First-principles data

compound  symmetry  theory  number of electrons in occupied 6s states per Tl atom  centre of gravity of the occupied Tl 6s states with respect to the Fermi energy [eV]  number of electrons in occupied 6p states per Tl atom  centre of gravity of the occupied Tl 6p states with respect to the Fermi energy [eV]
SrTl  No. 221  r2SCAN  1.7  -6.50  2.6  -1.19